Simulation summary

| Crystal | Symmetry | System | Theory | Remark | Result |
|---|---|---|---|---|---|
| MgAgZn2 | P4mm, No. 99 | - | DFT (r2SCAN) | - | permittivity at 633 nm (ε1) -27; permittivity at 633 nm (ε2) 33 |
| SnSb2Se5 | P1, No. 1 | - | r²SCAN+rVV10 and r²SCAN | - | electron Frohlich coupling 1.24; electron polaron binding 22 meV; electron polaron mass 0.91 m_e; hole Frohlich coupling 1.81; hole polaron binding 32 meV; hole polaron mass 1.9 m_e |
| NiCrN2 | I-42d, No. 122 | - | DFT (r2SCAN) | - | quadrupole coupling size (Cr) 3.62 MHz; highest NQR line (Cr) 1.81 MHz; field gradient Vzz (N) -1.35 ×10²¹ V/m²; field gradient's asymmetry (N) 0.67; quadrupole coupling size (N) 0.669 MHz; highest NQR line (N) 0.614 MHz |
| InSb2S4Cl | C2/m, No. 12 | electrons | HSE06 + spin-orbit coupling | - | Seebeck coefficient at 900 K (doping 1e+18 per cm³) -616 μV/K; Seebeck coefficient at 900 K (doping 1e+19 per cm³) -418 μV/K; Seebeck coefficient at 900 K (doping 1e+20 per cm³) -220 μV/K; Seebeck coefficient at 900 K (doping 1e+21 per cm³) -59 μV/K |
| Al3VO6 | C2/c, No. 15 | - | r²SCAN+U | - | bulk modulus 205 GPa |
| ordered Mg0.25Cd0.5Zn0.25Se | I-4, No. 82 | Mg vacancy | r²SCAN+rVV10 with HSE06 band edges | further charges may be stable | zero phonon line (electron capture at charge -1) 1.00 eV; relaxation energy (electron capture at charge -1) 0.49 eV; mean phonon energy (electron capture at charge -1) 15 meV; lower bound on the Huang Rhys factor (electron capture at charge -1) 33.7; classical barrier to nonradiative capture (electron capture at charge -1) 0.13 eV; emission peak if radiative (electron capture at charge -1) 0.50 eV |
| Pr2PdZnO6 | R-3 | - | DFT (PBEsol) | - | largest spin moment on one atom 1.754 μB |
| Ca2Cu5Zn5 | Pmmm, No. 47 | - | DFT (r2SCAN) | - | permittivity at 633 nm (ε1) -16; permittivity at 633 nm (ε2) 7.1 |
| Sn5AsTe4 | I4/mmm, No. 139 | - | r²SCAN+rVV10 | - | interband ε2 (3 eV) 15; interband ε2 (5 eV) 2.5 |
| Sr2PdTiO6 | Fm-3m, No. 225 | - | DFT (r2SCAN) | - | volume 12 Å³/atom |
| Pb7SnTe8 | Fm-3m | - | HSE06 with independent particles, at long wavelengths | - | long-wave birefringence by independent particles on HSE06's bands 0.000; long-wave refractive index by independent particles on HSE06's bands 4.65 |
| Mg4Zn3Ga | R-3m, No. 166 | - | DFT (r2SCAN) | - | resistivity times mean free path along worst axis 8.98 ×10⁻¹⁶ Ω m² |
| ordered In1.5Al0.5PN | Cmm2, No. 35 | - | DFT (r2SCAN) | - | volume 19 Å³/atom |
| Ti3AlN | Pm-3m | +3% biaxial strain in the (111) plane, other dimensions held | SCAN+rVV10 | - | energy relative to the unstrained cell 32.50 meV/atom; mean in-plane stress, positive in tension 10.24 GPa |
| SrAg5 | P6/mmm, No. 191 | - | DFT (r2SCAN) | - | calculated band gap 0.0 eV |
| C8H6Br2Cu2N4 | P21/c, No. 14 | - | r²SCAN+rVV10 shifted to the HSE06 gap | - | calculated onset above band gap 0.11 eV; onset of direct absorption at 10 per μm 1.83 eV; direct absorption at 589 nm 30 per μm; efficiency of an ideal solar cell 0.5 μm thick by direct absorption 25.3 % |
| ZnBe2Te3 | Cc | holes | r²SCAN + spin-orbit coupling | - | Seebeck coefficient at 300 K (doping 1e+18 per cm³) 447 μV/K; Seebeck coefficient at 300 K (doping 1e+19 per cm³) 255 μV/K; Seebeck coefficient at 300 K (doping 1e+20 per cm³) 96 μV/K; Seebeck coefficient at 300 K (doping 1e+21 per cm³) 29 μV/K |
| MnFe4Ni | Amm2, No. 38 | - | DFT (r2SCAN) | - | density of states within about 0.2 eV of the Fermi level 0.500 states/eV per atom; spin polarisation near the Fermi level -42.85 %; largest spin moment on one atom 3.422 μB |
| non-crystalline Sn0.5Ge0.3Zn0.2O1.8 | - | - | r²SCAN+rVV10 | a learned potential made the glass; this method failed its lab check; its conductivities tend to be low | Allen-Feldman thermal conductivity (600 K) 0.859 W/(m K) |
| largely disordered CuNb on amorphous HfSiO4 with 7 O/nm² between them | - | - | r²SCAN with HSE06 band edges | a learned potential made the glass; doubtful | hole barrier 3.926 eV |
| U2CoS5 | C2/c | - | hybrid DFT (HSE06) | doubtful | calculated band gap 1.1 eV |
| HgTlAlSeTe3 | P1, No. 1 | - | hybrid DFT (HSE06) | - | volume 33 Å³/atom |
| CuHg2GaTe3S | Cm | +3.6% biaxial strain in the (001) plane, other dimensions held | PET-OMAD-S+D3(BJ) (machine-learned potential) | - | lowest optical phonon at the zone centre (negative if imaginary) 30.18 cm⁻¹ |
| K3GeO3(NH2) | P-1, No. 2 | calculated at 300 K | DFT (r2SCAN) | - | frequency below which heat is carried (50%) 46 cm-1; frequency below which heat is carried (90%) 137 cm-1 |